{"compound": "ScSrBaSbO6", "space_group": "#216", "method": "PBEsol", "unit cell volume (Z = 4) [Å³]": 535.1}